Computed values

Within r²SCAN, ordered Hf2Ge0.5Si0.5C (P-6m2) is found to have a N(E_F) including spin-orbit coupling of 0.34 per eV per atom. Within r²SCAN, BeGaBr3 (P2_1/c) is found to have an ε_∞ (r2SCAN) of 3.66. Within r2SCAN+rVV10, Li2ZnGaAlS5 (C2) is found to have an energy above the lowest-energy combination of other phases of 18 meV per atom. Within r2SCAN+rVV10, TeSeF (P-1) is found to have a real part of the dielectric constant at a wavelength of 633 nm of 5.9 and an Im(ε) at 633 nm of 7.1.